Calculations on ordered BaZr0.25Ti0.75O3 [I4mm] with r²SCAN (remark: signs depend on the cell's orientation) yield a second-order NLO tensor element d31 of 5.79 pm/V and a second-order NLO tensor element d33 of 5.54 pm/V.